formula; symmetry; case; functional; remark; result
ScB4As5; I-4; -; MVS; -; hole effective mass mh* harmonically averaged over directions 0.511 m0
Pd2Cu5Ag; I4/mmm; -; DFT (r2SCAN); -; ⟨ε2^inter⟩ (800–2500 nm) 16
bridgmanite (MgSiO3); Pnma; (001) surface; r²SCAN+U; -; γ_surf 1.09 J m⁻²
Fe2ScSnO6; P1; -; r²SCAN+U and HSE06; -; maximum polar LO phonon wavenumber 701 cm⁻¹
TlIrZrMg; F-43m; -; DFT (LDA); -; ΔHf -0.34 eV/atom
La4N3; R-3m; -; r²SCAN+rVV10; -; "ρλ along the worst axis 34.3 ×10⁻¹⁶ Ω m²; transport spin polarization Pt -28 %"
KH (110) (Fm-3m)/Ge (110) (Fd-3m) stack, lattice match 4; -; -; r²SCAN+rVV10; -; "work of separation W_sep 1.12 J m⁻²; shortest film–substrate distance 1.59 Å; interface dipole -3.48 eV"
Hf5TaC4; C2/m; -; DFT (r2SCAN); -; bulk modulus K 194 GPa
PdBa4P2; I-42d; -; r²SCAN and r²SCAN+rVV10; -; "no 3.107; nc 3.739"
ZrRb2Cl2I4; C2/m; -; DFT-PBEsol; doubtful; hole effective mass mh* harmonically averaged over directions 1.188 m0
SrCoSe2O8; R-3; -; r²SCAN+U; -; "in-plane (ab) electron effective mass 0.48 m0; effective electron mass in the c direction 0.60 m0"
amorphous Sr0.9Hf0.1O1.1 in contact with Si; -; -; dielectric-dependent PBE0; "a learned potential made the glass; this method failed its lab check"; calculated dielectric film band gap (Eg) 4.348 eV
Al3Ru4Mo; P4/mmm; neutral V_{Mo}, 32 atoms per supercell; DFT-PBEsol; -; DOS near EF (about ±0.4 eV) 0.652 states/eV per atom
AuSb2; P-3m1; 121Sb Mössbauer spectroscopy; r²SCAN+rVV10; -; "δ(Sb) relative to InSb -2.09 mm/s; nuclear quadrupole coupling constant of antimony -1.26 mm/s; EFG Vzz (Sb) 2.88 ×10²¹ V/m²; EFG asymmetry parameter η at the Sb site 0.00"
CaIn2P2; P63/mmc; -; ensemble Monte Carlo (on r²SCAN's valleys corrected by HSE06); -; electron drift velocity under an applied field of 100 kV/cm 0.86 10⁷ cm/s
Ru3Sr6O14; P3; -; hybrid DFT (HSE06); -; calculated minimum vertical gap between the valence and conduction bands 1.21 eV
Al4Ba; I4/mmm; -; DFT (r2SCAN); without LO-TO splitting; highest-frequency Γ mode without LO–TO splitting 331 cm⁻¹
CuCs2Cl3F; Immm; -; r²SCAN+rVV10; -; "energy above hull (E_hull) 84 meV atom⁻¹; crystal binding energy relative to isolated atoms 3.37 eV/atom; mass density 3.96 g/cm³"
stannite-type CdCu2GeTe4; -; V_{Cu}, in the growth regime where the defect forms most readily; r²SCAN+rVV10 with HSE06 band edges; -; formation energy with the Fermi level at midgap -0.02 eV
a-In0.32Zn0.3Zr0.23Hf0.15O1.54; -; -; r²SCAN+rVV10; a learned potential made the glass; "minimum thermal conductivity at 300 K (Cahill-Pohl model) 0.94 W/m-K; high-temperature limit of the Cahill-Pohl minimum thermal conductivity 1.1 W/m-K; compressional wave velocity 5.14 km s⁻¹; shear wave velocity 2.55 km s⁻¹"
Pd5MgCa4; P4/mmm; -; DFT (r2SCAN); -; "average net Bader charge per Ca atom 1.33 e; average net Bader charge per Mg atom 1.56 e; average net Bader charge per Pd atom -1.37 e"
Nb5FeRu10B4; P4/m; -; DFT (r2SCAN); -; atomic volume 13.0 Å³/atom
RhAsSe; P2_13; -; PET-MAD-S 1.6 (machine-learned potential); -; atomic volume 17.7 Å³/atom
Pd2BaAs2; P2_1/m; -; DFT (r2SCAN); -; "5d-projected local density of states at the Fermi level per eV per barium atom 0.40; 4d-projected local density of states at the Fermi level per eV per palladium atom 0.42; 4s-projected local density of states at the Fermi level per eV per arsenic atom 0.044; 4p-projected local density of states at the Fermi level per eV per arsenic atom 0.61"
HfLi2Fr2Te4; C222; -; r²SCAN+rVV10; -; effective mass of electrons 1.10 m0
Ni3Co4; Immm; -; DFT (r2SCAN); -; "ρλ along the worst axis 10.4 ×10⁻¹⁶ Ω m²; transport spin polarization Pt 59 %"
NbFeBa2O6; P4/mmm; input geometry with Cm symmetry; LAK; -; total magnetic moment per atom 0.49 μB/atom
AlScAg2O4; P-3m1; -; DFT (r2SCAN); -; "vibrational Helmholtz free energy at 50 K 63 meV atom⁻¹; vibrational Helmholtz free energy at 100 K 61 meV atom⁻¹; vibrational Helmholtz free energy at 200 K 51 meV atom⁻¹; vibrational Helmholtz free energy at 298 K 33 meV atom⁻¹; vibrational Helmholtz free energy at 600 K -58 meV atom⁻¹; vibrational Helmholtz free energy at 1000 K -235 meV atom⁻¹"
Rh4Sr3Si4; Immm; -; DFT (r2SCAN); -; "Rh 4d orbital occupancy per atom 8.6; rhodium 4d band centre (filled states only, Fermi level at zero) -2.71 eV; Si 3p orbital occupancy per atom 3.0; silicon 3p band centre (filled states only, Fermi level at zero) -3.10 eV"
amorphous tantalum-oxygen (28.6 at.% Ta and 71.4 at.% O); -; vanadium on the Ta site, mean across sites; hybrid DFT (HSE06); "this method failed its lab check; a learned potential made the glass"; "E(3-/2-) - E_VBM 4.79 eV; E_CBM - E(3-/2-) 0.10 eV"
V2Ta2CN3; P3m1; neutral C_{N} (site 1 of 3), vs. pure elements, 32 atoms/cell; hybrid DFT (HSE06); doubtful: it includes the strain energy of another functional's geometry; formation enthalpy 1.49 eV
AgGeSiP3; Cm; T = 600 K; DFT (r2SCAN); -; "size of cubic forces relative to harmonic forces in per cent for classical thermal motion 24; four-phonon percentage of the total scattering rate of heat-carrying phonons 18; coherence contribution to lattice thermal conductivity in percent 2"